{"formula": "β-FeB", "xc": "PBEsol+DMFT at 600 K with a fixed double counting, paramagnetic", "DMFT spectral gap in the paramagnetic state [eV]": 0.0, "mass renormalisation factor within DMFT": 2.40, "coefficient of the T-linear electronic heat capacity per formula unit in DMFT [mJ/(mol K²)]": 21.0, "max. local √⟨m_z²⟩ (DMFT) [μB]": 1.92, "long-time local moment from DMFT [μB]": 0.94, "experimental value": "band gap 0 eV (a metal, no gap), Sommerfeld coefficient 10.33 mJ/(mol K²)"}
{"formula": "CaCu5-type Ni₅La", "case": "double counting: fixed, kelvin: 600", "xc": "PBEsol+DMFT at 600 K with a fixed double counting, paramagnetic", "DMFT spectral gap in the paramagnetic state [eV]": 0.0, "mass renormalisation factor within DMFT": 1.70, "coefficient of the T-linear electronic heat capacity per formula unit in DMFT [mJ/(mol K²)]": 38.3, "largest long-time local moment (z component, paramagnetic DMFT) [μB]": 0.20, "max. local √⟨m_z²⟩ (DMFT) [μB]": 1.03, "experimental value": "Ni5La (Haucke compound, P6/mmm): band gap 0 eV (a metal, no gap); Ni5La (P6/mmm): Sommerfeld coefficient 34.32 mJ/(mol K²) (low-temperature value)"}